Simulation summary

PBE0 predicts that the vacancy-Mg pair (V<sub>Al</sub>–Mg<sub>Al</sub>) in rhombohedral LaAlO<sub>3</sub> [#167] (remark: a level of Mg_Al–v_Al may be missing) has a binding energy of the complex ((Mg<sub>Al</sub>–V<sub>Al</sub>)<sup>4-</sup> formed from Mg<sub>Al</sub><sup>-</sup> + V<sub>Al</sub><sup>3-</sup>, positive = bound) of -0.56 eV.

r²SCAN gives the Cu-Hf pair (Cu<sub>i</sub>–Hf<sub>Si</sub>) in low quartz (SiO<sub>2</sub>) (remark: the host may rearrange around Hf_Si–Cu_i(-1); the host may rearrange around Cu_i(-1)) a binding energy of the complex ((Hf<sub>Si</sub>–Cu<sub>i</sub>)<sup>-</sup> formed from Hf<sub>Si</sub><sup>0</sup> + Cu<sub>i</sub><sup>-</sup>, positive = bound) of 1.04 eV.

r²SCAN predicts that the N-Cl pair (N<sub>S</sub>–Cl<sub>S</sub>) in tungstenite (WS<sub>2</sub>) [#194] has a binding energy of the complex ((Cl<sub>S</sub>–N<sub>S</sub>)<sup>0</sup> formed from Cl<sub>S</sub><sup>+</sup> + N<sub>S</sub><sup>-</sup>, positive = bound) of 0.76 eV.

HSE06 predicts that Mg on Hf's site next to Si on Hf's site in HfZrO4 [Pc] (an ordered alloy) (remark: some electrons of Mg_Hf–Si_Hf(-4) may be the host's own; Mg_Hf–Si_Hf(-4) may not be converged; some electrons of Si_Hf(-2) may be the host's own) has a binding energy of the complex (Fermi energy at the conduction band edge, positive = bound) of -0.05 eV.

HSE06 predicts that the O-Be pair (O<sub>As</sub>–Be<sub>Al</sub>) in cubic AlAs has a binding energy of the complex ((Be<sub>Al</sub>–O<sub>As</sub>)<sup>0</sup> formed from Be<sub>Al</sub><sup>-</sup> + O<sub>As</sub><sup>+</sup>, positive = bound) of 1.05 eV.

PBE0 gives the Mg-Al pair (Mg<sub>Hf</sub>–Al<sub>Hf</sub>) in ferroelectric orthorhombic HfO<sub>2</sub> a binding energy of the complex ((Al<sub>Hf</sub>–Mg<sub>Hf</sub>)<sup>3-</sup> formed from Al<sub>Hf</sub><sup>-</sup> + Mg<sub>Hf</sub><sup>2-</sup>, positive = bound) of -0.11 eV.

r²SCAN predicts that the Sn-Bi pair (Sn<sub>Si</sub>–Bi<sub>Si</sub>) in diamond cubic Si has a binding energy of the complex ((Bi<sub>Si</sub>–Sn<sub>Si</sub>)<sup>+</sup> formed from Bi<sub>Si</sub><sup>+</sup> + Sn<sub>Si</sub><sup>0</sup>, positive = bound) of 0.00 eV.

r²SCAN gives Mg on Ga's site next to a vacancy of Ga in zinc-blende GaP [F-43m] (remark: Mg_Ga–v_Ga can rearrange into a lower defect; v_Ga can rearrange into a lower defect) a binding energy of the complex ((Mg<sub>Ga</sub>–V<sub>Ga</sub>)<sup>2-</sup> formed from Mg<sub>Ga</sub><sup>-</sup> + V<sub>Ga</sub><sup>-</sup>, positive = bound) of 0.03 eV, a binding energy of the complex ((Mg<sub>Ga</sub>–V<sub>Ga</sub>)<sup>3-</sup> formed from Mg<sub>Ga</sub><sup>-</sup> + V<sub>Ga</sub><sup>2-</sup>, positive = bound) of -0.35 eV and a binding energy of the complex ((Mg<sub>Ga</sub>–V<sub>Ga</sub>)<sup>4-</sup> formed from Mg<sub>Ga</sub><sup>-</sup> + V<sub>Ga</sub><sup>3-</sup>, positive = bound) of -0.92 eV.

r²SCAN predicts that the S-C pair (S<sub>N</sub>–C<sub>B</sub>) in BN [#216] (remark: C_B–S_N can rearrange into a lower defect) has a binding energy of the complex ((C<sub>B</sub>–S<sub>N</sub>)<sup>2+</sup> formed from C<sub>B</sub><sup>+</sup> + S<sub>N</sub><sup>+</sup>, positive = bound) of -0.52 eV and a binding energy of the complex ((C<sub>B</sub>–S<sub>N</sub>)<sup>+</sup> formed from C<sub>B</sub><sup>0</sup> + S<sub>N</sub><sup>+</sup>, positive = bound) of 0.66 eV.

HSE06 predicts that N on O's site next to Nb on Sn's site in rutile SnO2 [P42/mnm] has a binding energy of the complex ((N<sub>O</sub>–Nb<sub>Sn</sub>)<sup>+</sup> formed from N<sub>O</sub><sup>0</sup> + Nb<sub>Sn</sub><sup>+</sup>, positive = bound) of -0.15 eV and a binding energy of the complex ((N<sub>O</sub>–Nb<sub>Sn</sub>)<sup>0</sup> formed from N<sub>O</sub><sup>-</sup> + Nb<sub>Sn</sub><sup>+</sup>, positive = bound) of 0.94 eV.

HSE06 gives Ga on Sn's site next to K on Sn's site in α-SnO [P4/nmm] a binding energy of the complex (Fermi energy at the valence band edge, positive = bound) of 0.47 eV, a binding energy of the complex (Fermi energy at mid-gap, positive = bound) of 0.24 eV, a binding energy of the complex (Fermi energy at the conduction band edge, positive = bound) of -0.07 eV and a binding energy of the complex (neutral pair from neutral constituents, positive = bound) of 0.63 eV.

HSE06 gives the Ca-As pair (Ca<sub>Ga</sub>–As<sub>N</sub>) in wurtzite GaN [#186] (remark: As_N–Ca_Ga can rearrange into a lower defect) a binding energy of the complex ((As<sub>N</sub>–Ca<sub>Ga</sub>)<sup>3+</sup> formed from As<sub>N</sub><sup>+</sup> + Ca<sub>Ga</sub><sup>+</sup> + h⁺, positive = bound) of 1.59 eV, a binding energy of the complex ((As<sub>N</sub>–Ca<sub>Ga</sub>)<sup>2+</sup> formed from As<sub>N</sub><sup>+</sup> + Ca<sub>Ga</sub><sup>+</sup>, positive = bound) of 1.19 eV, a binding energy of the complex ((As<sub>N</sub>–Ca<sub>Ga</sub>)<sup>+</sup> formed from As<sub>N</sub><sup>+</sup> + Ca<sub>Ga</sub><sup>0</sup>, positive = bound) of 0.69 eV, a binding energy of the complex ((As<sub>N</sub>–Ca<sub>Ga</sub>)<sup>0</sup> formed from As<sub>N</sub><sup>0</sup> + Ca<sub>Ga</sub><sup>0</sup>, positive = bound) of 0.39 eV and a binding energy of the complex ((As<sub>N</sub>–Ca<sub>Ga</sub>)<sup>-</sup> formed from As<sub>N</sub><sup>0</sup> + Ca<sub>Ga</sub><sup>-</sup>, positive = bound) of -0.41 eV.

PBE0 predicts that the Ge-Ge pair (Ge<sub>Y</sub>–Ge<sub>Y</sub>) in bixbyite Y<sub>2</sub>O<sub>3</sub> has a binding energy of the complex ((Ge<sub>Y</sub>–Ge<sub>Y</sub>)<sup>2+</sup> formed from Ge<sub>Y</sub><sup>+</sup> + Ge<sub>Y</sub><sup>+</sup>, positive = bound) of 0.42 eV, a binding energy of the complex ((Ge<sub>Y</sub>–Ge<sub>Y</sub>)<sup>0</sup> formed from Ge<sub>Y</sub><sup>-</sup> + Ge<sub>Y</sub><sup>+</sup>, positive = bound) of 1.07 eV and a binding energy of the complex ((Ge<sub>Y</sub>–Ge<sub>Y</sub>)<sup>2-</sup> formed from Ge<sub>Y</sub><sup>-</sup> + Ge<sub>Y</sub><sup>-</sup>, positive = bound) of 0.13 eV.

HSE06 predicts that the Sn-Cu pair (Sn<sub>Zn</sub>–Cu<sub>Zn</sub>) in wurtzite ZnO has a binding energy of the complex (Fermi energy at the valence band edge, positive = bound) of -0.01 eV, a binding energy of the complex (Fermi energy at mid-gap, positive = bound) of 0.18 eV, a binding energy of the complex (Fermi energy at the conduction band edge, positive = bound) of 0.71 eV and a binding energy of the complex (neutral pair from neutral constituents, positive = bound) of 0.71 eV.

r²SCAN predicts that the P-Cd pair (P<sub>In</sub>–Cd<sub>In</sub>) in cubic InP [#216] has a binding energy of the complex ((Cd<sub>In</sub>–P<sub>In</sub>)<sup>+</sup> formed from Cd<sub>In</sub><sup>-</sup> + P<sub>In</sub><sup>2+</sup>, positive = bound) of 0.61 eV, a binding energy of the complex ((Cd<sub>In</sub>–P<sub>In</sub>)<sup>0</sup> formed from Cd<sub>In</sub><sup>-</sup> + P<sub>In</sub><sup>+</sup>, positive = bound) of 0.38 eV and a binding energy of the complex ((Cd<sub>In</sub>–P<sub>In</sub>)<sup>-</sup> formed from Cd<sub>In</sub><sup>-</sup> + P<sub>In</sub><sup>0</sup>, positive = bound) of 0.16 eV.

r²SCAN predicts that the F-O pair (F<sub>i</sub>–O<sub>F</sub>) in alpha-CaF<sub>2</sub> has a binding energy of the complex ((O<sub>F</sub>–F<sub>i</sub>)<sup>-</sup> formed from O<sub>F</sub><sup>0</sup> + F<sub>i</sub><sup>-</sup>, positive = bound) of 0.25 eV.